Computed values

According to HSE06@PBE, GeSi3O8 (R3m) has a calculated lowest direct bandgap of 6.757 eV.
At the PBEsol level, CaBe2P2 (P-3m1) (on the lattice of CaBe2As2) shows a mean nearest-neighbor separation of 2.401 angstrom and a ⟨d⟩ from the P site to its 4 NNs of 2.298 angstrom.